| Crystal | Space group | Case | Theory | Result |
|---|---|---|---|---|
| C₂Mn₄SnZn | P6̄m2, hexagonal | - | r²SCAN | theoretical band gap with SOC 0.00 eV |
| Pd3CuTe | P21/m | - | r²SCAN | theoretical band gap with SOC 0.00 eV |
| Cl₂Pu₂Te | R3̄m, rhombohedral | - | r2SCAN+rVV10 | theoretical band gap with SOC 0.00 eV |
| Ce₃O₈U | R3̄m, rhombohedral | - | r2SCAN+U | theoretical band gap with SOC 0.00 eV |
| CoLa₃Te | P6₃/m, hexagonal | - | r2SCAN+rVV10 | theoretical band gap with SOC 0.00 eV |
| La3Cu2Sn3 | Cmcm | - | r²SCAN | theoretical band gap with SOC 0.00 eV |
| ZnGeAs0.75P1.25 | I-42d | random alloy | HSE06 | theoretical band gap with SOC 1.69 eV; theoretical min. direct gap 1.82 eV; theoretical Eg bowing factor 0.21 eV |
| SnZr₂ | P6₃/mmc, hexagonal | - | r²SCAN | theoretical band gap with SOC 0.00 eV |